DFT results

Task: estimate the r²SCAN result for BiV3O9 (P21).
Answer: unit-cell volume (26 atoms) 414.7 Å³

Q: What does r²SCAN+rVV10 give for AuRhS2 (R-3m)?
A: The conventional cell volume (hexagonal axes) is 224.6 Å³ and the number of atoms in the cell is 12.

Q: What does MACE-MPA-0 (machine-learned potential) give for Sc2ZrGaN (P4/mmm)?
A: The volume of the conventional unit cell is 84.76 Å³, the number of formula units Z is 1 and the volume per atom is 16.95 Å³.

Task: estimate the r²SCANh result for scheelite-type SrWO4.
Answer: volume of the conventional unit cell (24 atoms) 350.2 Å³ and volume per atom 14.59 Å³